According to r2SCAN+rVV10 and r2SCAN, hexagonal Na3Sb (P6_3/mmc, #194) has an α_e of 0.552, an e⁻ polaron binding energy of 11 meV, a conduction-band polaron mass of 0.13 m₀, a hole Fröhlich coupling constant of 1.80, a hole polaron binding energy of 35 meV and an effective mass of the hole polaron of 2.6 m₀.
At the DFT (r2SCAN) level, Ag2MgGeO4 (I-4) shows an α_e of 1.52, an e⁻ polaron binding energy of 63 meV, a conduction-band polaron mass of 0.41 m₀, a hole Fröhlich coupling constant of 5.74 and an average LO phonon energy of 41 meV.
According to DFT (r2SCAN), SrZn(OH)4·H2O (P-1, #2) has an α_e of 2.62, an e⁻ polaron binding energy of 153 meV, a conduction-band polaron mass of 0.79 m₀ and an average LO phonon energy of 56 meV.
According to r2SCAN+rVV10 and r2SCAN, yttrium bismuth telluride (YBiTe3) (R3m, #160) has an α_e of 1.49, an e⁻ polaron binding energy of 22 meV, a conduction-band polaron mass of 1.5 m₀, a hole Fröhlich coupling constant of 1.13, a hole polaron binding energy of 16 meV and an effective mass of the hole polaron of 0.80 m₀.
According to DFT (r2SCAN), GeSi3O8 (P3_221, #154) has an α_e of 1.81, an e⁻ polaron binding energy of 169 meV, a conduction-band polaron mass of 0.78 m₀ and an average LO phonon energy of 91 meV.
According to DFT (r2SCAN), SrAl2SiO3N2 (P212121) has an α_e of 2.30, an e⁻ polaron binding energy of 127 meV, a conduction-band polaron mass of 0.62 m₀ and an average LO phonon energy of 54 meV.
At the DFT (r2SCAN) level, Ca4Ta2O9 (P21/c) shows an α_e of 3.37, an e⁻ polaron binding energy of 244 meV and an average LO phonon energy of 69 meV.
At the DFT (r2SCAN) level, potassium praseodymium palladium oxide (KPrPdO3) (C2/m, #12) shows an α_e of 2.31, an e⁻ polaron binding energy of 111 meV, a conduction-band polaron mass of 1.3 m₀ and an average LO phonon energy of 46 meV.
At the r2SCAN+U level, zinc tungsten oxide (Zn2WO4) (C2/c, #15) shows an α_e of 1.82, an e⁻ polaron binding energy of 87 meV, a conduction-band polaron mass of 1.2 m₀, a hole Fröhlich coupling constant of 1.43, a hole polaron binding energy of 68 meV and an effective mass of the hole polaron of 0.72 m₀.
According to r2SCAN+U, yttrium zinc nickel oxide (Y2ZnNiO6) (R-3, #148) has an α_e of 2.63, an e⁻ polaron binding energy of 128 meV, a conduction-band polaron mass of 4.1 m₀, a hole Fröhlich coupling constant of 2.42, a hole polaron binding energy of 116 meV and an effective mass of the hole polaron of 3.1 m₀.
According to DFT (r2SCAN), Sr4LaO10B3 (Cm, #8) has an α_e of 3.03, an e⁻ polaron binding energy of 169 meV, a conduction-band polaron mass of 1.1 m₀ and an average LO phonon energy of 53 meV.
At the r2SCAN+rVV10 and r2SCAN level, strontium indium sulfide (SrIn2S4) (Cccm, #66) shows an α_e of 1.04, an e⁻ polaron binding energy of 35 meV, a conduction-band polaron mass of 0.35 m₀ and an average LO phonon energy of 33 meV.
According to r2SCAN+rVV10 and r2SCAN, strontium tin sulfide (Sr2SnS4) (Ama2, #40) has an α_e of 1.81, an e⁻ polaron binding energy of 52 meV, a conduction-band polaron mass of 0.67 m₀ and an average LO phonon energy of 28 meV.
At the r2SCAN+rVV10 and r2SCAN level, wurtzite MgTe shows an α_e of 0.540, an e⁻ polaron binding energy of 20 meV, a conduction-band polaron mass of 0.21 m₀, a hole Fröhlich coupling constant of 1.31, a hole polaron binding energy of 48 meV and an effective mass of the hole polaron of 2.0 m₀.
According to DFT (r2SCAN), magnesium scandium gallium sulfide (MgScGaS4) (Pnma, #62) has an α_e of 1.92, an e⁻ polaron binding energy of 90 meV, a conduction-band polaron mass of 2.0 m₀, a hole Fröhlich coupling constant of 1.64, a hole polaron binding energy of 77 meV and an effective mass of the hole polaron of 1.4 m₀.
According to DFT (r2SCAN), x-Ca2SiO4 has an α_e of 2.95, an e⁻ polaron binding energy of 170 meV, a conduction-band polaron mass of 0.95 m₀ and an average LO phonon energy of 55 meV.